First-principles data

crystal; symmetry; case; theory; theoretical gap at face [eV]
K2NiF4-type CdCl4Rb2(001) surface; -; Cl termination above Rb; r2SCAN+rVV10; 3.85
CaMgSi(101) surface; Pnma; CaSi termination above Ca; r2SCAN; 0.16
Ge2Na4Se5(001) surface; P-1; a half-occupied layer of Na termination above Se; r2SCAN+rVV10; 2.05
MoSe2(0001) surface; P-6m2; Se termination above Mo; r2SCAN+rVV10; 1.34
dolomite C2CaMgO6(10-14) surface; -; O termination above O and CaMgC2O2; r2SCAN; 5.46